## VFeAu (P4/nmm)
PBEsol results
magnetic moment: 0.00 μB/formula unit

## RhPtSb₂ (Pnnm, orthorhombic)
r2SCAN results
magnetic moment: 0.00 μB/formula unit